Calculated properties

- Zr3NbN4 [R-3m, No. 166]: r2SCAN average QTAIM atomic volume of Zr 11.3 Å3, average QTAIM atomic volume of Nb 11.7 Å3, average QTAIM atomic volume of N 12.0 Å3
- Fe2RhPd2Pt [Pmc21, No. 26]: r2SCAN average QTAIM atomic volume of Fe 10.1 Å3, average QTAIM atomic volume of Rh 15.2 Å3, average QTAIM atomic volume of Pd 15.8 Å3, average QTAIM atomic volume of Pt 18.1 Å3
- InTeCl [P21/c, No. 14]: r2SCAN+rVV10 average QTAIM atomic volume of In 20.3 Å3, average QTAIM atomic volume of Te 40.9 Å3, average QTAIM atomic volume of Cl 31.5 Å3
- PdAuSn2 [P-3m1]: r2SCAN average QTAIM atomic volume of Pd 19.6 Å3, average QTAIM atomic volume of Au 23.7 Å3, average QTAIM atomic volume of Sn 21.0 Å3
- Ca5AlTi3NbSi5O25 [P-1, No. 2]: r2SCAN average QTAIM atomic volume of Ca 11.9 Å3, average QTAIM atomic volume of Al 3.2 Å3, average QTAIM atomic volume of Ti 6.7 Å3, average QTAIM atomic volume of Nb 8.7 Å3, average QTAIM atomic volume of Si 2.8 Å3, average QTAIM atomic volume of O 14.2 Å3
- Zn2SiO4-III: r2SCAN average QTAIM atomic volume of Zn 10.6 Å3, average QTAIM atomic volume of Si 2.8 Å3, average QTAIM atomic volume of O 15.6 Å3
- Co19Ge12 [P1, No. 1]: r2SCAN average QTAIM atomic volume of Co 11.1 Å3, average QTAIM atomic volume of Ge 14.3 Å3
- YCrSb3 [Pbcm, No. 57]: r2SCAN average QTAIM atomic volume of Y 16.7 Å3, average QTAIM atomic volume of Cr 13.0 Å3, average QTAIM atomic volume of Sb 30.7 Å3
- Mg3MnO4 [Pm-3m, No. 221]: r2SCAN+U average QTAIM atomic volume of Mg 4.6 Å3, average QTAIM atomic volume of Mn 8.9 Å3, average QTAIM atomic volume of O 14.0 Å3
- K2BaCd2O4 [C2/m, No. 12]: r2SCAN average QTAIM atomic volume of K 21.0 Å3, average QTAIM atomic volume of Ba 23.8 Å3, average QTAIM atomic volume of Cd 21.7 Å3, average QTAIM atomic volume of O 17.1 Å3
- Ti2PdSi2 [C2/m]: r2SCAN average QTAIM atomic volume of Ti 11.0 Å3, average QTAIM atomic volume of Pd 18.8 Å3, average QTAIM atomic volume of Si 17.1 Å3
- Fr2NaSbBr6 [Fm-3m, No. 225]: r2SCAN+rVV10 average QTAIM atomic volume of Fr 44.8 Å3, average QTAIM atomic volume of Na 9.0 Å3, average QTAIM atomic volume of Sb 19.6 Å3, average QTAIM atomic volume of Br 40.2 Å3
- BaRhAsO6 [P312, No. 149]: r2SCAN average QTAIM atomic volume of Ba 25.7 Å3, average QTAIM atomic volume of Rh 10.5 Å3, average QTAIM atomic volume of As 6.0 Å3, average QTAIM atomic volume of O 14.3 Å3
- Rb2PbTe2 [P21/c, No. 14]: r2SCAN+rVV10 average QTAIM atomic volume of Rb 32.2 Å3, average QTAIM atomic volume of Pb 34.1 Å3, average QTAIM atomic volume of Te 60.2 Å3
- Sr2Pd5In3 [Ibam]: r2SCAN average QTAIM atomic volume of Sr 19.5 Å3, average QTAIM atomic volume of Pd 24.1 Å3, average QTAIM atomic volume of In 21.3 Å3
- C18H20N2O4S2 [P-1, No. 2]: r2SCAN+rVV10 average QTAIM atomic volume of C 10.1 Å3, average QTAIM atomic volume of H 6.4 Å3, average QTAIM atomic volume of O 17.8 Å3, average QTAIM atomic volume of N 15.7 Å3, average QTAIM atomic volume of S 6.8 Å3
- SrHg4F12 [Im-3, No. 204]: r2SCAN average QTAIM atomic volume of Sr 16.3 Å3, average QTAIM atomic volume of Hg 17.8 Å3, average QTAIM atomic volume of F 15.1 Å3
- YGa6Al [P4/mmm, No. 123]: r2SCAN average QTAIM atomic volume of Y 15.7 Å3, average QTAIM atomic volume of Ga 19.7 Å3, average QTAIM atomic volume of Al 13.2 Å3
- grumiplucite (Bi2HgS4) [C2/m]: r2SCAN+rVV10 average QTAIM atomic volume of Bi 22.9 Å3, average QTAIM atomic volume of Hg 23.4 Å3, average QTAIM atomic volume of S 27.1 Å3
- LaAgZnAl [F-43m, No. 216]: r2SCAN average QTAIM atomic volume of La 21.3 Å3, average QTAIM atomic volume of Ag 23.4 Å3, average QTAIM atomic volume of Zn 20.4 Å3, average QTAIM atomic volume of Al 19.8 Å3
- Ta2CSe2 [R-3m, No. 166]: r2SCAN+rVV10 average QTAIM atomic volume of Ta 11.9 Å3, average QTAIM atomic volume of C 12.0 Å3, average QTAIM atomic volume of Se 25.5 Å3
- TbCd3 [P63/mmc]: r2SCAN average QTAIM atomic volume of Tb 19.0 Å3, average QTAIM atomic volume of Cd 24.6 Å3
- TaMn2Ga5 [I4/mmm]: r2SCAN average QTAIM atomic volume of Ta 16.5 Å3, average QTAIM atomic volume of Mn 12.2 Å3, average QTAIM atomic volume of Ga 15.3 Å3
- ZrReSi [P-62m, No. 189]: r2SCAN average QTAIM atomic volume of Zr 12.6 Å3, average QTAIM atomic volume of Re 20.1 Å3, average QTAIM atomic volume of Si 15.4 Å3
- LiScGeS3 [P21/m, No. 11]: r2SCAN+rVV10 average QTAIM atomic volume of Li 3.7 Å3, average QTAIM atomic volume of Sc 9.8 Å3, average QTAIM atomic volume of Ge 18.5 Å3, average QTAIM atomic volume of S 28.5 Å3
- NaRaH3 [Pm-3m, No. 221]: r2SCAN average QTAIM atomic volume of Na 8.3 Å3, average QTAIM atomic volume of Ra 32.1 Å3, average QTAIM atomic volume of H 13.7 Å3
- Hf3Ge2P [Immm]: r2SCAN average QTAIM atomic volume of Hf 14.1 Å3, average QTAIM atomic volume of Ge 24.6 Å3, average QTAIM atomic volume of P 23.5 Å3
- brianite (Na2CaMg(PO4)2): r2SCAN average QTAIM atomic volume of Na 8.0 Å3, average QTAIM atomic volume of Ca 12.1 Å3, average QTAIM atomic volume of Mg 4.6 Å3, average QTAIM atomic volume of P 2.7 Å3, average QTAIM atomic volume of O 14.9 Å3
- Pd2BiSb [Pbcm, No. 57]: r2SCAN average QTAIM atomic volume of Pd 19.1 Å3, average QTAIM atomic volume of Bi 25.4 Å3, average QTAIM atomic volume of Sb 22.8 Å3
- monoclinic ilvaite CaFe3Si2O8(OH): r2SCAN+U average QTAIM atomic volume of Ca 11.6 Å3, average QTAIM atomic volume of Fe 8.8 Å3, average QTAIM atomic volume of H 1.5 Å3, average QTAIM atomic volume of Si 2.9 Å3, average QTAIM atomic volume of O 13.7 Å3
- Rb2UPuSe6 [Fm-3m, No. 225]: r2SCAN+rVV10 average QTAIM atomic volume of Rb 29.7 Å3, average QTAIM atomic volume of U 18.5 Å3, average QTAIM atomic volume of Pu 19.8 Å3, average QTAIM atomic volume of Se 37.1 Å3
- VNiPt2 [Pmmn]: r2SCAN average QTAIM atomic volume of V 8.8 Å3, average QTAIM atomic volume of Ni 10.5 Å3, average QTAIM atomic volume of Pt 17.1 Å3